DFT results

When TiMn2Pt9 [P4/mmm, #123] is calculated with r²SCAN, the computed Eg is 0.00 eV.
When KCu4AsS4 [P21, #4] (on the r2SCAN structure) is calculated with HISS, the computed Eg is 2.63 eV.
We ran HSE on Zr26MoO54 [Fm-3m] and found that its computed Eg is 3.91 eV.
When C12H11N5O6S [P-1, #2] is calculated with HSE, the computed Eg is 3.14 eV.
We ran DD-r²SCANH on Cs3FCl2 [P-3m1, #164] and found that its computed Eg is 8.42 eV.
When ordered AlP0.25As0.75 [R3m, #160] is calculated with DD-r²SCANH, the computed Eg is 2.27 eV.
We ran r²SCAN on PdAuGe2 [P21/m, #11] and found that its computed Eg is 0.00 eV.
We ran HSE on Cu5AgSn2Sb2 [Pm, #6] and found that its computed Eg is 0.00 eV.
When RbI2Br [Cm] is calculated with r²SCAN+rVV10, the computed Eg is 1.74 eV.
When LiTl2LaCl6 [P21/c, #14] is calculated with r²SCAN+rVV10, the computed Eg is 4.38 eV.
When ordered Hf0.75Ti0.25O2 [C2/m, #12] (-0.8% biaxial strain in the (001) plane) is calculated with GGA-PBEsol, the computed Eg is 2.61 eV.
When H2HgNCl [Pmma, #51] (+1% uniaxial strain along [010]) is calculated with r²SCAN+rVV10, the computed Eg is 2.84 eV.
We ran PBEsol+DMFT on VNbMoP3 [R3] and found that its computed Eg is 0.00 eV.
We ran HSE on Rb7O2Cl3 [I4/mmm] and found that its computed Eg is 1.71 eV.
When PbZnS2O8 [P-3, #147] (on the lattice of BaZnS2O8) is calculated with RS-DDH, the computed Eg is 7.31 eV.
We ran an optimally tuned hybrid with spin-orbit coupling on orthorhombic LaS2 and found that its computed Eg is 1.61 eV.